Computed values

Tl3Cu2NiF9 (P-3m1) | r2SCAN+U | total moment μ_tot: 0.00 μB per formula unit
HgMn4S2Te3 (R3m) | optB86b-vdW (remark: not the ground state) | net moment per formula unit: 19.64 μB
AgHgSbSe2S (Cmc2_1, no. 36) | r2SCAN+rVV10 | magnetic moment: 0.00 μB/formula unit
K2PuNb3O12 (R-3m) | r²SCAN | total magnetic moment per formula unit: 0.00 μB